Calculated properties

compound & space group & functional & remark & result \\
\hline
CuAl$_{3}$ & No. 12 & r2SCAN & - & volume of the conventional unit cell (8 atoms) 117.5 Å³ \\
Li$_{6}$CaThN$_{4}$ & No. 10 & r2SCAN & - & volume of the conventional unit cell (Z = 1) 126.6 Å³ \\
Zr2Cu3Ga & Fmmm & r2SCAN & - & volume of the conventional unit cell 757.5 Å³; number of formula units Z 8 \\
CaV2O6 & C2/m & r2SCAN+U & - & volume of the conventional unit cell (Z = 2) 221.2 Å³; volume per atom 12.29 Å³ \\
rhombohedral GeTe & - & LAK & - & volume of the conventional unit cell (hexagonal axes, 6 atoms) 197.0 Å³; volume per atom 32.83 Å³ \\
RaNi$_{2}$B$_{2}$ & No. 63 & r2SCAN & - & volume of the conventional unit cell 336.4 Å³; number of atoms in the cell 20 \\
TaHfInC & P-3m1 & LDA & - & volume of the conventional unit cell (8 atoms) 126.9 Å³; volume per atom 15.86 Å³ \\
CsAgP$_{2}$S$_{6}$ & No. 44 & PBEsol & - & volume of the conventional unit cell 572.8 Å³; number of formula units Z 2; volume per atom 28.64 Å³ \\
CrAu5 & C2/m & r2SCAN & not the ground state & volume of the conventional unit cell 207.0 Å³; number of formula units Z 2 \\
K2Na2SSe & P4mm & MACE-MPA-0 (machine-learned potential) & - & volume of the conventional unit cell (6 atoms) 168.3 Å³ \\
Li$_{5}$Al$_{4}$ & No. 164 & SevenNet-0 (machine-learned potential) & - & volume of the conventional unit cell 144.8 Å³; number of formula units Z 1 \\
CuRh$_{2}$O$_{4}$ & No. 227 & r2SCAN & - & volume of the conventional unit cell (56 atoms) 618.1 Å³ \\
WTaS$_{2}$Te$_{2}$ & No. 156 & PBE+D3(BJ) & - & volume of the conventional unit cell 127.7 Å³; number of formula units Z 1; volume per atom 21.28 Å³ \\
R8 Ge & - & AM05 & - & volume of the conventional unit cell (hexagonal axes) 491.4 Å³; number of atoms in the cell 24 \\
CaMg$_{4}$Y & No. 187 & PBEsol & - & volume of the conventional unit cell 315.9 Å³; number of formula units Z 2; volume per atom 26.32 Å³ \\
rocksalt ThAs & - & r2SCAN & - & volume of the conventional unit cell 217.3 Å³; number of atoms in the cell 8; volume per atom 27.16 Å³ \\
SrPb$_{4}$Se$_{5}$ & No. 71 & PET-OMat-S (machine-learned potential) & - & volume of the conventional unit cell (Z = 2) 606.7 Å³; volume per atom 30.34 Å³ \\
alpha-Al & - & r2SCAN+D4 & - & volume of the conventional unit cell (4 atoms) 62.72 Å³; volume per atom 15.68 Å³ \\
rocksalt LiI & - & r2SCAN & - & volume of the conventional unit cell 217.9 Å³; number of formula units Z 4 \\
MnFe3Ni & I4mm & MEAM (force field) & - & volume of the conventional unit cell (10 atoms) 117.8 Å³ \\
TiTaOs$_{2}$ & No. 51 & PBE & - & volume of the conventional unit cell 124.2 Å³; number of atoms in the cell 8 \\
NiCr2TiO6 & R3 & r2SCAN+U & - & volume of the conventional unit cell (hexagonal axes, Z = 3) 297.3 Å³ \\
InGaPSb & No. 25 & PBE & - & volume of the conventional unit cell (4 atoms) 112.5 Å³ \\
BaNiO2 & No. 152 & r2SCAN & - & volume of the conventional unit cell (12 atoms) 197.0 Å³ \\